{"formula": "CaPd₂Al", "sg": "Pmmn, no. 59", "xc": "r2SCAN", "states at the Fermi level [per eV per atom]": 0.31}
{"formula": "Cs₂MoO₂S₂", "sg": "C2/c, no. 15", "xc": "r2SCAN+rVV10", "distance to the next valence band [eV]": 0.27}
{"formula": "Ge₂SiC", "sg": "Pmm2, no. 25", "case": "biaxially strained by -1.5% in the (001) plane", "xc": "PET-MAD-S 1.6 (machine-learned potential)", "remark": "doubtful: it relaxed to a cell whose proportions differ from the given one's by over 8%", "energy relative to the unstrained cell [meV/atom]": 4.172, "mean in-plane stress, positive in tension [GPa]": -2.796}
{"formula": "Rb₂PbO₃", "sg": "Cmc2₁, no. 36", "xc": "r2SCAN", "bulk modulus [GPa]": 44}
{"formula": "RbBaSrO₆I", "sg": "R3, no. 146", "xc": "r2SCAN", "lowest optical phonon at the zone centre (negative if imaginary) [cm⁻¹]": 33.45, "mean electronic relative permittivity": 2.986, "long-wavelength refractive index (mean over directions)": 1.728, "birefringence (extraordinary less ordinary index)": -0.058}
{"formula": "Al₅P₃As₂", "sg": "Cm, no. 8", "xc": "MACE-MPA-0 (machine-learned potential)", "lowest optical phonon at the zone centre (negative if imaginary) [cm⁻¹]": 95.04}
{"formula": "Cs₂RbPuCl₆", "sg": "P2₁/c, no. 14", "xc": "r2SCAN+U", "volume [Å³ per atom]": 37.9}
{"formula": "Na₂LiTaS₄", "sg": "P-42m, no. 111", "xc": "r2SCAN+rVV10", "distance to the next valence band [eV]": 0.00}
{"formula": "Zn₄Se₃S", "sg": "P-43m, no. 215", "case": "lithium-on-zinc substitution", "xc": "r2SCAN with HSE06 band edges", "remark": "further charges may be stable", "unpaired electrons (charge 0)": 1, "unpaired electrons (charge -1)": 0.00}
{"formula": "Ga₉NAs₈", "sg": "P31m, no. 157", "case": "under biaxial strain of +2.4% in the (10-10) plane, other dimensions fixed", "xc": "r2SCAN", "remark": "doubtful: differences from other cells or methods may come from unequal k-meshes, smearings or other settings", "lowest optical phonon at the zone centre (negative if imaginary) [cm⁻¹]": 60.73}
{"formula": "TbFe₂B₂", "sg": "I4/mmm, no. 139", "xc": "r2SCAN", "field gradient Vzz (Fe) [×10²¹ V/m²]": 0.07, "field gradient's asymmetry (Fe)": 0.00, "field gradient Vzz (B) [×10²¹ V/m²]": 0.96, "field gradient's asymmetry (B)": 0.00, "quadrupole coupling size (B) [MHz]": 0.945, "highest NQR line (B) [MHz]": 0.472}
{"formula": "BN₂S₂OF₇", "sg": "P2₁/m, no. 11", "xc": "r2SCAN+rVV10", "electron mass (at 2° from [10−1]) [m_e]": 1.0, "electron mass (along b) [m_e]": 1.4, "electron mass (at 21° from [101]) [m_e]": 1.5}
{"formula": "Sn₃Si₅GeC₃", "sg": "Cm, no. 8", "case": "biaxially strained by +3% in the (001) plane", "xc": "r2SCAN+D3(BJ)-ATM", "energy relative to the unstrained cell [meV/atom]": 24.27, "mean in-plane stress, positive in tension [GPa]": 6.766}
{"formula": "Y₄CSe₃", "sg": "I4/mmm, no. 139", "xc": "r2SCAN", "elastic constant (C11) [GPa]": 213, "elastic constant (C12) [GPa]": 26.5, "elastic constant (C13) [GPa]": 29.7, "elastic constant (C33) [GPa]": 176, "elastic constant (C44) [GPa]": 40.4, "elastic constant (C66) [GPa]": 44.2}
{"formula": "MnHf4(PO4)6", "sg": "R-3", "case": "at 300 K", "xc": "r2SCAN+U", "lattice thermal conductivity [W/(m K)]": 1.4, "isotopically pure lattice thermal conductivity [W/(m K)]": 1.4, "lattice thermal conductivity in 100 nm grains [W/(m K)]": 1.2, "lattice thermal diffusivity [mm²/s]": 0.71, "isochoric heat capacity [MJ/(m³ K)]": 1.94, "heat capacity weighted anharmonic linewidth percent of frequency": 4.2}
{"formula": "SrNiGe2", "sg": "Cmmm", "case": "(100) surface, 10.3 Å film", "xc": "r2SCAN", "density of states within about 0.2 eV of the Fermi level [states/eV per atom]": 0.527}
{"formula": "SbAlO₃", "sg": "R3m, no. 160", "xc": "MACE-MPA-0 (machine-learned potential)", "volume [Å³ per atom]": 12.1}
{"formula": "Sr₂Pt₂Ga", "sg": "Immm, no. 71", "xc": "r2SCAN", "shear modulus [GPa]": 32.3, "Young's modulus [GPa]": 83.9, "Poisson ratio": 0.30, "density [g/cm³]": 8.90, "hydrostatic bulk modulus [GPa]": 68.0, "universal anisotropy index": 0.38}
{"formula": "PtSnS", "sg": "Pca2₁, no. 29", "xc": "r2SCAN + SOC", "remark": "The undoped crystal's own electrons and holes change the coefficient by 10 μV/K or more up to 10¹⁹ per cm³ at 900 K, and the second set's often at heavier doping and lower temperature too. Those values hang on the gap, and on giving electrons and holes the same relaxation time. r2SCAN usually makes a gap too narrow. HSE06 gives these bands a gap of 1.03 eV", "undoped Seebeck coefficient (a, 600 K) [μV/K]": -420, "undoped Seebeck coefficient (a, 900 K) [μV/K]": -271, "undoped Seebeck coefficient (b, 600 K) [μV/K]": 66, "undoped Seebeck coefficient (b, 900 K) [μV/K]": 53, "undoped Seebeck coefficient (c, 600 K) [μV/K]": -420, "undoped Seebeck coefficient (c, 900 K) [μV/K]": -275}
{"formula": "CsKSe", "sg": "F-43m, no. 216", "case": "same cell size and shape as CsKS", "xc": "LDA", "calculated smallest direct gap [eV]": 2.679}
{"formula": "Sn₂SeS₃", "sg": "Cm, no. 8", "xc": "r2SCAN", "powder d [pm/V]": 5.36, "largest d with pump and harmonic polarised alike [pm/V]": 7.86, "Miller ratio [pm/V]": 0.022}
{"formula": "wurtzite BP", "case": "n-type conduction", "xc": "HSE06 + SOC", "highest power factor over relaxation time (300 K) [×10¹⁰ W/(m K² s)]": 16, "highest power factor over relaxation time (600 K) [×10¹⁰ W/(m K² s)]": 58, "highest power factor over relaxation time (900 K) [×10¹⁰ W/(m K² s)]": 120}
{"formula": "YCd₄O(BO₃)₃", "sg": "Cm, no. 8", "xc": "PBE0", "calculated band gap [eV]": 4.47}
{"formula": "FeP4", "sg": "C2/c", "xc": "r2SCAN", "electron effective mass [electron masses]": 1.10}